First-principles data

K<sub>2</sub>Cu<sub>3</sub>(SeO<sub>3</sub>)<sub>4</sub> [P-1]; r²SCAN+U; volume of the unit cell: 345.0 Å³; number of formula units Z: 1
CrB-type CaSi [Cmcm]; RPBE; volume of the unit cell: 195.3 Å³; number of atoms in the cell: 8; volume per atom: 24.41 Å³
Nb<sub>3</sub>Mo<sub>2</sub>Co [P4/mmm]; HSE12; volume of the unit cell (Z = 1): 94.30 Å³
Na<sub>2</sub>S [P6<sub>3</sub>/mmc]; CHGNet 0.3.0 (machine-learned potential); volume of the unit cell (Z = 2): 122.8 Å³